Simulation summary

compound  symmetry  system  theory  remark  result
In3Se2S2  C2/m  -  BEEF-vdW  -  density of states within about 0.2 eV of the Fermi level 0.170 states/eV per atom
clinoenstatite-type magnesium metagermanate  -  CB electrons  r²SCAN with spin–orbit coupling  -  Seebeck coefficient at 900 K (doping 1e+18 per cm³) -514 μV/K; Seebeck coefficient at 900 K (doping 1e+19 per cm³) -318 μV/K; Seebeck coefficient at 900 K (doping 1e+20 per cm³) -140 μV/K
In3Hg2Ag3Te8  P-4  -  r²SCAN+rVV10  -  shear modulus 13 GPa; Young's modulus 37 GPa
BaB2C2  P4/mbm  -  r2SCAN  -  formation energy -0.3 eV/atom
Re2AgO8  P-1  -  r²SCAN+rVV10 shifted to the HSE06 gap  -  theoretical onset above band gap 0.31 eV; onset of direct absorption at 10 per μm 3.37 eV; direct absorption at 589 nm 0.00 per μm; efficiency of an ideal solar cell 0.5 μm thick by direct absorption 9.2 %
BaS6  Pbca  -  r²SCAN+rVV10 shifted to the HSE06 gap  -  theoretical onset above band gap 0.09 eV; onset of direct absorption at 10 per μm 2.19 eV; efficiency of an ideal solar cell 0.5 μm thick by direct absorption 21.4 %
GdFe2B2  I4/mmm  -  r2SCAN  -  formation energy -0.3 eV/atom
a-Al25Si12.5O62.5 (at.%)  -  substitutional N on the O site, avg. over sites  HSE06  this method missed its lab check; a learned potential made the glass; HSE06 spreads holes too much in silica  vertical level above valence band (charge 0 to -1) 4.02 eV; vertical level below conduction band (charge 0 to -1) 1.72 eV; vertical level above valence band (charge -1 to 0) 0.96 eV; vertical level below conduction band (charge -1 to 0) 4.78 eV
Ag2Sb2MnSe6  C2/c  -  MACE-MPA-0 (machine-learned potential)  -  transverse speed of sound in a polycrystal 1.463 km/s; elastic Debye temperature 165.8 K
TlCl3 (thallium(III) chloride)  R-3c  -  r²SCAN+rVV10  -  net magnetic moment 0.0 μB/atom
CoBaO2  P3121  -  r2SCAN  -  largest atomic moment 2.22 μB; magnetisation 0.00 T; lead of parallel spins over the best other order -125 meV per magnetic atom
K2PuSi2O6  R-3m  -  r2SCAN  -  electron density of states mass 21 m_e; effective density of conduction states at 300 K 2.5e+21 per cm³; distance to the next conduction band of its spin 0.30 eV; hole mass 2.1 m_e; hole density of states mass 1.9 m_e; effective density of valence states at 300 K 6.4e+19 per cm³
InAgTi  -  film, in (11-20) orientation,, film thickness ~9 Å  PBEsol+DMFT  -  largest lasting moment of a d shell in the paramagnet 0.555 μB; largest instantaneous moment of a d shell 1.773 μB; mass enhancement of the quasiparticles 1.406
Nb2Ba5O10  Cmc21  -  r²SCANh  -  theoretical least direct gap 4.06 eV; theoretical band gap with spin-orbit coupling 4.01 eV; density 5.91 g/cm³; energy above competing phases 17 meV/atom
In3O3N  R-3m  -  r2SCAN  -  electron Frohlich coupling 0.658; electron polaron binding 42 meV; electron polaron mass 0.18 m_e; hole Frohlich coupling 2.19; hole polaron binding 143 meV; hole polaron mass 3.0 m_e
Sn3GaNi12  P4/mmm  -  r2SCAN  -  field gradient Vzz (Ga) -0.02 ×10²¹ V/m²
CuPtCa4  C2/c  -  r2SCAN  -  states at the Fermi level 0.53 per eV per atom
BiAl2Ca6  Immm  -  r2SCAN  -  electrons outside the atoms per formula unit 0.31
NbRuMgO6  P42nm  -  r2SCAN  -  energy above hull 44 meV/atom; cohesive energy 5.72 eV/atom; density 5.24 g/cm³
BaSrLa2Ir  P4/mmm  -  r2SCAN  -  electrons per atom (filled shells, Ir 5d) 8.1; band centre from the Fermi level (filled shells, Ir 5d) -2.59 eV
CuPtCo4  P-6  -  r2SCAN  -  elastic constant C13 124.4 GPa; elastic constant C33 378.3 GPa; elastic constant C44 76.54 GPa; largest spin moment on one atom 2.021 μB; orbital moment of the most magnetic element 0.086 μB; Poisson's ratio (Hill average) 0.346
RuAgCa2O6  R3  -  r2SCAN  -  electron mass (in the ab plane) 2.2 m_e; electron mass (along c) 1.2 m_e
CdNaCsS2  I-4m2  -  r²SCAN+rVV10  -  bulk over shear modulus 1.79; longitudinal sound speed 3.39 km/s; transverse sound speed 1.92 km/s; mean sound speed 2.13 km/s; Debye temperature 211 K; minimum lattice thermal conductivity 0.44 W/(m K)
SnKPS4  P21/c  S on the Sn site, at the defect's most favorable μ limit  r²SCAN with HSE06 band edges  further charges may be stable  formation energy with Fermi level at valence band top (charge 0) 1.04 eV; formation energy with Fermi level at valence band top (charge -2) 3.13 eV